Simulation summary

When the (110) surface of MgSnSb2 in I-42d (ending in MgSnSb2 over MgSnSb2) is calculated with r²SCAN+rVV10, the change in distance of the outermost Mg atoms from the slab midplane on relaxation is -0.51 Å and the change in distance of the outermost Sn atoms from the slab midplane on relaxation is -0.54 Å.
When n-type carriers in silver tetrafluoroborate in Pnma is calculated with HSE06 + SOC, the thermopower S with 1e+18 carriers/cm³ at 300 K is -432 uV/K, the thermopower S with 1e+19 carriers/cm³ at 300 K is -239 uV/K and the thermopower S with 1e+20 carriers/cm³ at 300 K is -83 uV/K.
We ran r²SCAN+U on the Mn₂TiO₆(0001) surface in P-31m (top layer a half-occupied layer of Ti, then 3 O, from the bulk band edges) and found that its conduction band minimum below the vacuum level is 6.8 eV.
We ran r2SCAN on ZrNbB₄ in Immm and found that its mean density of states in a window of roughly ±0.2 eV centred on EF is 0.254 states/eV per atom, its direction-averaged Drude plasma frequency is 6.811 eV and its mean ρ0 × λ over crystal directions is 9.001 10⁻¹⁶ Ω m².
We ran r²SCAN with HSE06 band edges on an Al-on-Zn substitution (Al_{Zn}) in RbZn₂(HPO₄)(PO₄) in P-1 (Wyckoff site 2i, x = 0.11, y = 0.12, z = 0.77) and found that its number of unpaired electrons (q = +1) is 0.00, its number of unpaired electrons (q = 0) is 1 and its number of unpaired electrons (q = -1) is 0.00.
When LiAlAs₂O₇ in C2 is calculated with diffusion Monte Carlo on cohesion (with LDA's fixed nodes), the atomisation energy per atom calculated with diffusion QMC is 4.82 eV per atom.
We ran r2SCAN on a self-localized hole in In₂Ti₂O₇ in C2/m and found that its polaron stabilization energy is 0.47 eV, its energy level above the valence band maximum is 1.70 eV, its lattice distortion energy is 1.23 eV and its migration barrier is 0.32 eV.
We ran r²SCAN+rVV10 on K₃NaCe₃S₈ in R-3m and found that its ΔE_hull is 76 meV/atom, its atomization energy per atom is 4.59 eV per atom and its crystallographic density Dx is 3.26 g/cm3.
We ran r2SCAN on the (111) surface of B2 ScMg in Pm-3m (ending in half a plane of Mg over Sc) and found that its mean in-plane tensile surface stress is 0.6 N/m.
When n-type carriers in Ba₂SrCa₃Te₆ in C2/m is calculated with HSE06 + SOC, the thermopower S with 1e+18 carriers/cm³ at 600 K is -571 uV/K, the thermopower S with 1e+19 carriers/cm³ at 600 K is -374 uV/K, the thermopower S with 1e+20 carriers/cm³ at 600 K is -186 uV/K and the thermopower S with 1e+21 carriers/cm³ at 600 K is -52 uV/K.
When the (01-12) surface of Ca2Pd3In in R-3m (ending in half a plane of PdIn over Ca) is calculated with r2SCAN, the surface energy per unit area is 1.0 J/m².
We ran r2SCAN on W₆Mn₆C in Fd-3m and found that its electronic DOS at the Fermi energy is 0.63 per eV per atom.
We ran r²SCAN+rVV10 with HSE06 band edges on a Cu vacancy defect (Vac_{Cu}) in Cu₂InAlTe₄ in I-4 (2c site (0, 0.5, 0.25), most favorable growth conditions for this defect) and found that its defect formation energy at the valence band maximum (q = 0) is 0.42 eV and its defect formation energy at the valence band maximum (q = -1) is 0.48 eV.
When 2H Cu₃Al martensite is calculated with the RPA on formation and cohesion (on r²SCAN's orbitals), the RPA cohesive energy is 3.43 eV per atom and the formation energy E_f at the RPA level is -0.179 eV per atom. When Cu3Al (phase not stated) is measured, the formation enthalpy is -16.8 kcal/mol (298 K).
We ran r²SCAN with HSE06 band edges on a Li-on-Cd substitution (Li_{Cd}) in Cu₄CdZnSn₂S₈ in P-42m (in the growth regime where the defect forms most readily) and found that its ΔHf (EF = E_VBM + Eg/2) is 0.25 eV.
When SrBe₄O₅ in P2₁/c is calculated with r2SCAN, the crystallographic density Dx is 3.49 g/cm3 and the atomization energy per atom is 6.04 eV per atom.
We ran r2SCAN on ZrMn₂Ga₅ in I4/mmm and found that its Mn quadrupolar coupling constant CQ (absolute value) is 31.8 MHz and its highest zero-field quadrupole resonance frequency of the Mn nuclei is 9.54 MHz.
When BaAu₄Al₄ in I4/m is calculated with r2SCAN, the minimum Au–Al interatomic distance is 2.56 Å and the minimum Ba–Au interatomic distance is 3.43 Å.
We ran vdW-DF3-opt2 on Ba₂NiCd in R3m and found that its mean density of states in a window of roughly ±0.2 eV centred on EF is 0.849 states/eV per atom and its mean Fermi velocity ⟨vF⟩ is 3.005 10⁵ m/s.
When Ca₂Fe₂Ge₂N in C2/m is calculated with r2SCAN, the volume is 17 Å^3/atom.
We ran r2SCAN on Al₂Si₂O₇ in C2/m and found that its crystallographic density Dx is 3.43 g/cm3, its energy relative to the most stable decomposition products is 81 meV/atom and its atomization energy per atom is 6.38 eV per atom. In experiments on Al2Si2O7 (metakaolinite), the density is 2.6 g/cm³ (298 K).
We ran r²SCAN shifted to the HSE06 gap on CaLuIO₆ in P-31c and found that its long-wavelength refractive index is 1.82, its clamped-ion dielectric permittivity ε(∞) is 3.32, its RI at 589 nm is 1.85, its optical birefringence (λ → ∞) is 0.077, its optical birefringence at 589 nm is 0.082 and its Abbe no. is 45.
When Fm-3m Al(110) on F-43m GaN(110) is calculated with r²SCAN+rVV10, the smallest cross-interface atomic separation is 1.86 Å and the interfacial dipole is -0.336 eV.
We ran r²SCAN+rVV10 on a KCl(100) (Fm-3m)/ZnCl₂(010) (Pna2₁) junction and found that its work per unit area to separate the interface into two free surfaces is 0.404 J/m², its smallest cross-interface atomic separation is 2.41 Å and its interfacial dipole is -2.70 eV.
We ran HSE06 on AgSnTlS₃ in Cmcm and found that its computed bandgap is 1.0 eV.
We ran r²SCAN+rVV10 on Rb3Cu2Cl7 in Ccce and found that its one-dimensional r.m.s. amplitude of vibration of rubidium atoms at 298 K is 0.153 Å, its one-dimensional r.m.s. amplitude of vibration of copper atoms at 298 K is 0.125 Å and its one-dimensional r.m.s. amplitude of vibration of chlorine atoms at 298 K is 0.146 Å.
When La₅AgS₈ in I-4 is calculated with r²SCAN + SOC, the thermopower S (undoped, T = 900 K) is -74 uV/K.
When Ni6Au2SnPb11 in Pm is calculated with HSE12, the computed bandgap is 0.0 eV.
We ran a learned potential on non-crystalline 87SiO₂·13Y₂O₃ and found that its dens. is 2.847 g/cm3, its number density n is 68.472 atoms/nm³ and its mean cation coordination number is 4.507.
When an AlInP₂(100) (P-4m2) [zincblende (110)]/CuInSe₂(110) (I-42d) junction is calculated with r²SCAN+rVV10 with HSE06 band edges (remark: not checked against measurements), the valence band offset Ev(AlInP₂) − Ev(CuInSe₂) is -0.39 eV and the conduction band offset Ec(AlInP₂) − Ec(CuInSe₂) is 1.06 eV.
When a ScSi(010) (Cmcm)/HgCdTe₂(100) (P-4m2) [zincblende (110)] junction is calculated with r²SCAN+rVV10, the smallest cross-interface atomic separation is 2.58 Å and the interfacial dipole is -1.98 eV.
We ran r2SCAN on Y₄Ga₂Ge₅ in P2/m and found that its volume is 21 Å^3/atom.